{"formula": "Zr₂CoGa", "sg": "P2₁/m", "case": "(010) face, 11.3 Å film", "xc": "PBEsol", "density of states N(E) averaged over approximately EF ± 0.2 eV [states/eV per atom]": 0.935}
{"formula": "YMg₂Sn", "sg": "P4/mmm", "xc": "r2SCAN", "Y 4d projected DOS at the Fermi level (states/eV per Y atom)": 0.75, "Sn 5s projected DOS at the Fermi level (states/eV per Sn atom)": 0.002, "Sn 5p projected DOS at the Fermi level (states/eV per Sn atom)": 0.16}
{"formula": "Na₃Np₂HfS₆", "sg": "C2/m", "xc": "r2SCAN", "electronic density of states N(EF) with SO coupling [per eV per atom]": 0.42}
{"formula": "Al₂SeSTe", "sg": "Cc", "xc": "SevenNet-l3i5 (machine-learned potential)", "K0 [GPa]": 25}